Simulation summary

* Ta₂B(001)/CrB(010): r²SCAN+rVV10 ideal work of separation (W_sep) 6.40 J/m^2, minimum interfacial distance 2.49 Å, contact potential difference V_CPD 0.74 eV
* AlB₂(101̄2)/Si(100): r²SCAN+rVV10 (remark: this method failed a lab check: work of separation) ideal work of separation (W_sep) 2.20 J/m^2